Formula & Space group & Case & Method & Remark & Result \\
\hline
RbP$_{2}$IO$_{8}$ & No. 12 & - & r2SCAN meta-GGA & - & mean electron mass 1.10 m_e \\
intermetallic SrCuAu$_{4}$Zn$_{2}$ & No. 166 & - & r2SCAN meta-GGA & - & resistivity times mean free path along worst axis 46.6 ×10⁻¹⁶ Ω m² \\
calcium zinc arsenide (CaZn$_{2}$As$_{2}$) & No. 164 & cobalt on the zinc site (Co$_{Zn}$), Δμ at the growth limit of lowest defect ΔH$_{f}$ & r2SCAN with HSE06 band edges & - & formation energy with Fermi level at valence band top (charge 0) 0.37 eV; formation energy with Fermi level at valence band top (charge -1) 0.88 eV; formation energy with Fermi level at valence band top (charge -2) 2.50 eV; formation energy with Fermi level at valence band top (charge -3) 4.41 eV \\
hafnium telluride (HfTe) & No. 109 & - & optB88-vdW & - & energy of formation -0.67 eV/atom \\
film of I4/mcm titanium diantimonide (110) on C2/m magnesium metavanadate (001) & - & - & r2SCAN+rVV10 & this method failed a lab check: work of separation & work of separation 1.21 J/m² \\
intermetallic Ni$_{2}$Sn$_{3}$ & No. 167 & - & r2SCAN meta-GGA & - & calculated band gap 0.00 eV \\
barium silver arsenide (BaAg$_{6}$As$_{2}$) & No. 123 & - & r2SCAN meta-GGA & - & width of hyperbolic range 0.00 eV; mean interband ε2 from 800 to 2500 nm 20 \\
nickel chromium fluoride (NiCrF$_{5}$) & No. 15 & - & r2SCAN meta-GGA & doubtful & hole mass (harmonic mean over directions) 4.386 m_e \\
cobalt protactinium tin oxide (CoPa$_{2}$SnO$_{8}$) & No. 65 & - & r2SCAN+U & - & mean electron mass 11.00 m_e \\
lithium tantalum oxide (Li$_{7}$TaO$_{6}$) & No. 146 & applied [11$\bar{2}$0]–[1$\bar{1}$00] shear of +1.5% & LMBJ & doubtful & mean electron mass 5.23 m_e \\
calcium lanthanum magnesium germanide (CaLaMg$_{2}$Ge$_{2}$) & No. 164 & - & r2SCAN meta-GGA & - & colour CIELAB (L*) 74; colour CIELAB (a*) -1; colour CIELAB (b*) 0.00; colour CIELAB (C*) 1 \\
strontium pyroniobate & No. 12 & - & r2SCAN meta-GGA & - & field gradient Vzz (Sr) 3.40 ×10²¹ V/m²; field gradient's asymmetry (Sr) 0.28; quadrupole coupling size (Sr) 25.1 MHz; highest NQR line (Sr) 4.15 MHz; field gradient Vzz (Nb) 9.37 ×10²¹ V/m²; field gradient's asymmetry (Nb) 0.20 \\
intermetallic TaVRu$_{2}$ & No. 139 & - & DFT (PBEsol) & - & volume 14.4 Å³/atom \\
Pd$_{3}$GeSi$_{2}$ & No. 123 & - & DFT (PBEsol) & - & volume 14.5 Å³/atom \\
TiP$_{2}$O$_{6}$F$_{2}$ & No. 147 & - & r2SCAN+rVV10 & - & elastic constant (C15) -3.9 GPa \\
rhombohedral LaAlO3 & R-3c & N on O's site & HSE06 hybrid DFT & further charges may be stable & emission width at 300 K (electron capture at charge 0) 0.66 eV \\
lanthanum indium bismuth telluride (LaIn$_{2}$BiTe$_{4}$) & No. 10 & (001) biaxial strain, ε$_{∥}$ = +3.6%, ε$_{⊥}$ = 0 & HISS & - & calculated band gap 0.28 eV \\
MgBe2Se3 & Cc & holes & r2SCAN+SOC & - & Seebeck coefficient at 300 K (doping 1e+18 per cm³) 505 μV/K; Seebeck coefficient at 300 K (doping 1e+19 per cm³) 314 μV/K; Seebeck coefficient at 300 K (doping 1e+20 per cm³) 155 μV/K; Seebeck coefficient at 300 K (doping 1e+21 per cm³) 54 μV/K \\
intermetallic La$_{3}$Cu$_{3}$Zn & No. 63 & - & r2SCAN meta-GGA & - & permittivity at 633 nm (ε1) -12; permittivity at 633 nm (ε2) 18 \\
intermetallic YRhGa & No. 62 & - & r2SCAN meta-GGA & - & percent change of axes for 1 percent of volume (a) 0.43; percent change of axes for 1 percent of volume (b) 0.31; percent change of axes for 1 percent of volume (c) 0.26 \\
cubic cesium cadmium bromide & - & - & r2SCAN+rVV10 & - & mean electron mass 0.20 m_e \\
film of Pm$\bar{3}$m PrHg(100) on P$\bar{4}$3m copper tantalum telluride (100) & - & - & r2SCAN+rVV10 & - & shortest distance across 2.86 Å; interface dipole -0.78 eV \\
lanthanum nickel zirconium nitride (LaNiZr$_{2}$N$_{4}$) & No. 63 & - & r2SCAN meta-GGA & - & quadrupole coupling size (Ni) 14.7 MHz; highest NQR line (Ni) 7.77 MHz; field gradient Vzz (Zr) 2.80 ×10²¹ V/m²; field gradient's asymmetry (Zr) 0.86; quadrupole coupling size (Zr) 11.9 MHz; highest NQR line (Zr) 3.23 MHz \\
intermetallic Y$_{3}$Rh$_{2}$In$_{4}$ & No. 174 & - & r2SCAN meta-GGA & - & states at the Fermi level per eV per atom of its element (Y 4d) 0.66; states at the Fermi level per eV per atom of its element (Rh 4d) 0.36; states at the Fermi level per eV per atom of its element (In 5s) 0.030; states at the Fermi level per eV per atom of its element (In 5p) 0.42 \\
Mo2PdPt3 & Pmm2 & - & r2SCAN meta-GGA & - & bulk modulus 282 GPa \\
In$_{11}$Sb$_{3}$O$_{24}$ & No. 1 & (111) surface & r2SCAN meta-GGA & may be polar & surface energy 0.93 J/m2 \\
zirconium iron silicide (Zr$_{2}$FeSi$_{2}$) & No. 12 & uniaxial strain ∥ [001]: -1.5% & DFT (PBEsol) & - & density of states within about 0.2 eV of the Fermi level 0.537 states/eV per atom; energy relative to the unstrained cell 2.672 meV/atom; uniaxial stress, positive in tension -3.762 GPa \\
NaHgPO$_{4}$ & No. 63 & fluorine on the oxygen site (F$_{O}$) (site 2 of 2), 1/16 substitution & r2SCAN+D3(BJ) & - & calculated widest gap near the Fermi level 2.114 eV; calculated gap between filled and empty levels 0.000 eV \\
RhCu5 & R32 & - & r2SCAN meta-GGA & - & lattice constant a 4.437 Å; lattice constant c 12.63 Å; density 9.732 g/cm³; mean distance to the nearest neighbour 2.553 Å \\
calcium lanthanum gallium sulfide (CaLaGa$_{3}$S$_{7}$) & No. 4 & - & r2SCAN meta-GGA & - & nearest neighbours (Ga–S) 2.20 Å; nearest neighbours (Ca–S) 2.82 Å; nearest neighbours (La–S) 2.90 Å \\
magnesium indium niobium nitride (Mg$_{2}$InNbN$_{4}$) & No. 31 & - & r2SCAN meta-GGA & - & gap slope with pressure 37.4 meV/GPa; calculated gap slope with log volume -5.03 eV; calculated least direct gap slope with log volume -5.29 eV; hydrostatic bulk modulus 135 GPa \\
Fe2CoNi & P4/mmm & -1.5% biaxial strain in the (110) plane & DFT (PBEsol) & - & calculated band gap 0.00 eV \\